Simulation summary

r²SCAN+rVV10 run on LiTlBiCl5 (C2/c) finished: energy above the convex hull = 51 meV atom⁻¹, crystal binding energy relative to isolated atoms = 3.06 eV per atom, volumetric mass density = 4.28 g/cc, formation enthalpy with spin-orbit coupling = -1.347 eV per atom
r²SCAN+rVV10 run on NbBr2Cl2 (Immm) finished: energy above the convex hull = 0.0 meV atom⁻¹, crystal binding energy relative to isolated atoms = 3.82 eV per atom, volumetric mass density = 4.03 g/cc
r2SCAN run on Pd2OF2 (I4_1/amd) finished: energy above the convex hull = 109 meV atom⁻¹, crystal binding energy relative to isolated atoms = 3.53 eV per atom, volumetric mass density = 4.72 g/cc
r2SCAN run on Eu(OH)I (C2/m) finished: energy above the convex hull = 0.0 meV atom⁻¹, crystal binding energy relative to isolated atoms = 4.14 eV per atom, volumetric mass density = 5.31 g/cc, formation enthalpy with spin-orbit coupling = -1.972 eV per atom
r2SCAN run on Sr2AgF6 (P-1) finished: energy above the convex hull = 47 meV atom⁻¹, crystal binding energy relative to isolated atoms = 4.54 eV per atom, volumetric mass density = 4.71 g/cc
r2SCAN run on LuBi2O4I (P4/mmm) finished: energy above the convex hull = 0.0 meV atom⁻¹, crystal binding energy relative to isolated atoms = 4.75 eV per atom, volumetric mass density = 8.95 g/cc, formation enthalpy with spin-orbit coupling = -1.947 eV per atom
r²SCAN+rVV10 run on K3GdAs2S8 (C2/c) finished: energy above the convex hull = 0.0 meV atom⁻¹, crystal binding energy relative to isolated atoms = 3.78 eV per atom, volumetric mass density = 3.01 g/cc
r2SCAN run on Ba3NpTi2O9 (P-3m1) finished: energy above the convex hull = 19 meV atom⁻¹, crystal binding energy relative to isolated atoms = 6.43 eV per atom, volumetric mass density = 6.97 g/cc, formation enthalpy with spin-orbit coupling = -3.393 eV per atom